| formula | space group | theory | remark | result |
|---|---|---|---|---|
| Mn₃Co₄Sb | I4/mmm | DFT (r2SCAN) | - | magnetic moment 14.0 μB/formula unit |
| Mn2AlB2 MAB phase | Cmmm | rev-vdW-DF2 | - | M_tot 0.00 μB per formula unit |
| Li₃LaI₆ | C2/m | r²SCAN+rVV10 | - | net magnetic moment 0.00 μB per formula unit |
| Bi₂Ti₂Po₂S₃ | P6̄m2 | DFT-LDA | - | total spin moment per formula unit 0.00 μB |
| Ni₂TaGa | Fm3̄m | DFT (r2SCAN) | - | magnetic moment 0.00 μB/formula unit |
| Cu2Sb-type dimanganese arsenide | - | DFT (PBE) | other calculations of this phase find no net moment | net magnetic moment 4.98 μB per formula unit |
| Mg₁₄VGa | Amm2 | PBE+D3(BJ)-ATM | other calculations of this phase find no net moment | M_tot 3.13 μB per formula unit |
| ScReNi₄ | F4̄3m | AM05 | another spin order may be lower | net moment 2.61 μB/formula unit |
| Ba₈Hf₃Ta₄O₂₄ | Cmmm | DFT (r2SCAN) | - | total magnetic moment 0.00 μB/formula unit |
| CsHf₆Zr₃N₁₂ | C2/m | DFT (r2SCAN) | - | M_tot 0.00 μB per formula unit |
| orthorhombic copper germanium selenide | - | hybrid DFT (HSE06) | - | total magnetic moment 0.00 μB/formula unit |
| WMoIr₂Co₄ | Amm2 | mBEEF | another spin order may be lower | net moment 3.69 μB/formula unit |
| CoPtPd₂Ni₄ | P4mm | DFT (r2SCAN) | another spin order may be lower | M_tot 6.07 μB per formula unit |
| Sc₂AuGe | P2₁/m | DFT (r2SCAN) | - | total magnetic moment 0.00 μB/formula unit |
| Fe9Al2Si | P-3m1 | hybrid DFT (HSE06) | another spin order may be lower | total magnetization per formula unit 24.79 μ_B |
| Ru2Si | Pnma | DFT (r2SCAN) | - | total magnetic moment 0.00 μB per formula unit |
| defect chalcopyrite zinc aluminum selenide | - | r²SCANh | - | net moment 0.00 μB/formula unit |
| NpH₂Br₈ | C2/m | r²SCAN+rVV10 | - | total magnetization per formula unit 0.00 μ_B |
| Ba₂PtH₆ | Cmce | DFT (r2SCAN) | - | total magnetic moment 0.00 μB/formula unit |
| rock salt terbium monotelluride | - | LDA (VWN) | other calculations of this phase find no net moment | M_tot 5.56 μB per formula unit |
| Np₄S₃O | Pm3̄m | DFT (PBEsol) | another spin order may be lower | magnetic moment 14.76 μB/formula unit |
| Sc₃Ru₂Ge₃ | Cmcm | DFT (PBEsol) | - | magnetic moment per formula unit 0.00 μB |
| Y₂TaO₅ | P1̄ | DFT (r2SCAN) | - | M_tot 0.00 μB per formula unit |
| Ag₁₆GaAl₈B₇S₃₂ | I4̄ | B3LYP | - | total magnetization per formula unit 0.00 μ_B |